1. CaScSe2 (P4/nmm): r2SCAN bulk resistivity times mean free path along the axis where the product is largest 231 ×10⁻¹⁶ Ω m²
2. monoclinic Ba2PtZn2 (C2/m, monoclinic): r2SCAN bulk resistivity times mean free path along the axis where the product is largest 33.4 ×10⁻¹⁶ Ω m²